Computed values

Within r2SCAN+rVV10, tetragonal Y2ZrSb3 (I4/mmm, no. 139) is found to have an energy above hull (E_hull) of 67 meV/atom, a cohesive energy of 4.99 eV atom⁻¹, a density of states at the Fermi level of 0.33 per eV per atom, a bare Sommerfeld coefficient of 4.68 mJ/(mol K²), a mass density of 6.35 g/cm3 and an E_form (SOC) of -1.151 eV atom⁻¹.
Within r2SCAN+U, rhombohedral Ni2InSnO6 (R3, no. 146) is found to have an energy above hull (E_hull) of 54 meV/atom, a density of states at the Fermi level of 0.20 per eV per atom, a bare Sommerfeld coefficient of 4.7 mJ/(mol K²), a mass density of 6.80 g/cm3 and an E_form (SOC) of -1.518 eV atom⁻¹.